Formula & Symmetry & Method & Remark & K/G & Longitudinal elastic wave velocity (vl) [km/s] & Transverse acoustic velocity [km/s] & Average acoustic velocity [km/s] & Debye temperature TD [K] & κ_min [W m-1 K-1] \\
\hline
Ca2Ni4As3P & P-4m2 & DFT-r2SCAN & metallic, and in good metals electrons carry most of the heat & 2.67 & 5.29 & 2.64 & 2.96 & 352 & 0.94 \\
iron mononitride (FeN) & F-43m, #216 & DFT-r2SCAN & - & 2.77 & 6.86 & 3.39 & 3.80 & 510 & 1.5 \\